With hybrid DFT (HSE06), we obtain for Mg2S3TeZn2 (R3m) a unit-cell volume (hexagonal axes, 24 atoms) of 566.8 Å³.

Calculations on O13Pt3V4 (R3m) with PBE+U yield a unit-cell volume (hexagonal axes) of 838.2 Å³ and a number of formula units Z of 3.

Calculations on AsSbSe2Te (P2/m) with rev-vdW-DF2 yield a unit-cell volume (Z = 2) of 268.3 Å³.

With DFT (r2SCAN), we obtain for AlV2O4 (Fd-3m) a unit-cell volume (Z = 8) of 560.6 Å³.

With DFT (r2SCAN), we obtain for Al5Hf6Zn (Cmmm) a unit-cell volume (Z = 2) of 441.6 Å³.

Calculations on CuV2S4 (Fd-3m) with r²SCAN+D3 yield a unit-cell volume of 940.8 Å³, a number of atoms in the cell of 56 and a volume per atom of 16.80 Å³.

With PET-MAD-S 1.6 (machine-learned potential), we obtain for Na2SbPN4 (I-4) a unit-cell volume (Z = 2) of 208.7 Å³.

Calculations on B4La3 (Immm) with PET-OMAD-S (machine-learned potential) yield a unit-cell volume of 269.6 Å³ and a number of atoms in the cell of 14.

Calculations on NiWO4 (nickel(II) tungstate) (P2/c) with r²SCAN+U+rVV10 yield a unit-cell volume (Z = 2) of 127.3 Å³.

With DFT (r2SCAN), we obtain for CsDyGe4Ir4 (P4/mmm) a unit-cell volume (Z = 1) of 213.7 Å³.

Calculations on CoF3 (cobalt(III) fluoride) (Pm-3m) with MACE-MPA-0 (machine-learned potential) yield a unit-cell volume of 57.89 Å³, a number of formula units Z of 1 and a volume per atom of 14.47 Å³.

Calculations on CuHfTiP3 (Pmm2) with DFT (PBEsol) yield a unit-cell volume of 89.78 Å³ and a number of formula units Z of 1.

With SevenNet-0 (machine-learned potential), we obtain for MoP (molybdenum phosphide) (P63/mmc) a unit-cell volume (Z = 2) of 58.73 Å³.

With PET-OMAD-S (machine-learned potential), we obtain for N5Nb4Ta (P-6m2) a unit-cell volume of 106.6 Å³ and a number of formula units Z of 1.

Calculations on CuHgInS4Si (I-4) with r²SCAN+SOC yield a unit-cell volume of 345.7 Å³ and a number of formula units Z of 2.

With GFN1-xTB (tight binding), we obtain for hexagonal diamond silicon a unit-cell volume of 88.11 Å³, a number of atoms in the cell of 4 and a volume per atom of 22.03 Å³.

With DFT (r2SCAN), we obtain for La2MgO6Sn (R-3) a unit-cell volume (hexagonal axes) of 386.7 Å³, a number of formula units Z of 3 and a volume per atom of 12.89 Å³.

Calculations on CaGa3Si (I4mm) with DFT (PBE) yield a unit-cell volume of 204.1 Å³ and a number of formula units Z of 2.

Calculations on Hf3ZrN4 (Pm-3m) with DFT (PBE) yield a unit-cell volume of 94.16 Å³, a number of formula units Z of 1 and a volume per atom of 11.77 Å³.

With DFT (r2SCAN), we obtain for BaYCuO3 (P21/m) a unit-cell volume of 211.7 Å³ and a number of formula units Z of 2.

Calculations on Mo5Ti4 (Fmmm) with DFT (r2SCAN) yield a unit-cell volume of 574.6 Å³ and a number of atoms in the cell of 36.

Calculations on C4TaTiV2 (Pmm2) with SOGGA yield a unit-cell volume of 76.60 Å³ and a number of atoms in the cell of 8.

With r²SCAN+rVV10, we obtain for Li2GeF6 (lithium hexafluorogermanate) (P321) a unit-cell volume (Z = 3) of 271.1 Å³.

Calculations on Mo3Ni4O16W (C2) with BEEF-vdW yield a unit-cell volume (48 atoms) of 525.8 Å³ and a volume per atom of 10.96 Å³.